## triclinic VSbF8 (P-1)
r2SCAN+rVV10 results
unit cell volume (80 atoms): 1062 Å³

## SrRhPdO6 (P312)
PET-OMat-S (machine-learned potential) results
cell volume V (9 atoms): 127.8 Å³

## Sc2SSe2 (Immm)
PET-OMat-S (machine-learned potential) results
unit-cell volume: 235.1 Å³
number of atoms in the cell: 10
volume per atom: 23.51 Å³

## rhombohedral SnCu (R-3m)
DFT (LDA) results
conventional cell volume (hexagonal axes): 105.3 Å³
number of formula units Z: 3